Simulation summary

formula & space group & system & theory & remark & result \\
\hline
orthorhombic SiSeS & No. 46 & n-type carriers & r²SCAN + spin-orbit coupling & - & highest power factor over relaxation time (300 K) 5.3 ×10¹⁰ W/(m K² s); highest power factor over relaxation time (600 K) 14 ×10¹⁰ W/(m K² s); highest power factor over relaxation time (900 K) 25 ×10¹⁰ W/(m K² s) \\
hexagonal LuAl3C3 & No. 194 & hole-type charge carriers & HSE06 + spin-orbit coupling & - & highest power factor over relaxation time (300 K) 4.5 ×10¹⁰ W/(m K² s) \\
orthorhombic Pb2TiO4 & No. 62 & n-type carriers & HSE06 + spin-orbit coupling & - & highest power factor over relaxation time (300 K) 8.2 ×10¹⁰ W/(m K² s); highest power factor over relaxation time (600 K) 17 ×10¹⁰ W/(m K² s); highest power factor over relaxation time (900 K) 22 ×10¹⁰ W/(m K² s) \\
hexagonal MoN2 (molybdenum dinitride) & No. 187 & n-type carriers & r²SCAN + spin-orbit coupling & The undoped crystal's own electrons and holes change the coefficient by 10 μV/K or more up to 10¹⁸ per cm³ at 900 K, and the second set's often at heavier doping and lower temperature too. Those values hang on the gap, and on giving electrons and holes the same relaxation time. r2SCAN usually makes a gap too narrow. HSE06 gives these bands a gap of 1.17 eV & highest power factor over relaxation time (with a coefficient of at least 100 microvolt per K, 300 K) 18 ×10¹⁰ W/(m K² s) \\
zinc-blende GaAs & F-43m & holes & r²SCAN + spin-orbit coupling & The undoped crystal's own electrons and holes change the coefficient by 10 μV/K or more up to 10¹⁸ per cm³ at 900 K, and the second set's often at heavier doping and lower temperature too. Those values hang on the gap, and on giving electrons and holes the same relaxation time. r2SCAN usually makes a gap too narrow. HSE06 gives these bands a gap of 1.26 eV & highest power factor over relaxation time (300 K) 8.3 ×10¹⁰ W/(m K² s); highest power factor over relaxation time (600 K) 30 ×10¹⁰ W/(m K² s); highest power factor over relaxation time (900 K) 62 ×10¹⁰ W/(m K² s) \\
orthorhombic Al5O3N3 & No. 25 & hole-type charge carriers & r²SCAN + spin-orbit coupling & - & highest power factor over relaxation time (300 K) 18 ×10¹⁰ W/(m K² s); highest power factor over relaxation time (600 K) 24 ×10¹⁰ W/(m K² s); highest power factor over relaxation time (900 K) 27 ×10¹⁰ W/(m K² s) \\
tetragonal Ba2Y2O5 & No. 123 & hole-type charge carriers & r²SCAN + spin-orbit coupling & - & highest power factor over relaxation time (300 K) 7.4 ×10¹⁰ W/(m K² s); highest power factor over relaxation time (600 K) 29 ×10¹⁰ W/(m K² s); highest power factor over relaxation time (900 K) 47 ×10¹⁰ W/(m K² s) \\
CaBe2P2 & P-3m1 & holes & HSE06 + spin-orbit coupling & - & highest power factor over relaxation time (300 K) 6.0 ×10¹⁰ W/(m K² s); highest power factor over relaxation time (600 K) 17 ×10¹⁰ W/(m K² s); highest power factor over relaxation time (900 K) 31 ×10¹⁰ W/(m K² s) \\
triclinic KH2PO4 (monopotassium phosphate) & No. 2 & n-type carriers & r²SCAN + spin-orbit coupling & - & highest power factor over relaxation time (300 K) 3.0 ×10¹⁰ W/(m K² s); highest power factor over relaxation time (600 K) 8.5 ×10¹⁰ W/(m K² s); highest power factor over relaxation time (900 K) 15 ×10¹⁰ W/(m K² s) \\
orthorhombic In2SnO5 & No. 63 & hole-type charge carriers & HSE06 + spin-orbit coupling & - & highest power factor over relaxation time (300 K) 26 ×10¹⁰ W/(m K² s); highest power factor over relaxation time (600 K) 46 ×10¹⁰ W/(m K² s); highest power factor over relaxation time (900 K) 52 ×10¹⁰ W/(m K² s) \\
monoclinic AgSnF5 & No. 15 & n-type carriers & r²SCAN + spin-orbit coupling & - & highest power factor over relaxation time (300 K) 3.1 ×10¹⁰ W/(m K² s); highest power factor over relaxation time (600 K) 8.5 ×10¹⁰ W/(m K² s); highest power factor over relaxation time (900 K) 15 ×10¹⁰ W/(m K² s) \\
Cu2GeS3 & Imm2 & electrons & HSE06 + spin-orbit coupling & - & highest power factor over relaxation time (300 K) 9.4 ×10¹⁰ W/(m K² s); highest power factor over relaxation time (600 K) 29 ×10¹⁰ W/(m K² s); highest power factor over relaxation time (900 K) 48 ×10¹⁰ W/(m K² s) \\